1. filled skutterudite Fe4CeP12: DFT (r2SCAN) total spin moment 0.00 μB/formula unit
2. tetragonal LaMnCuSi$_{2}$ in I$\bar{4}$m2: DFT (r2SCAN) net magnetic moment per formula unit 3.92 μB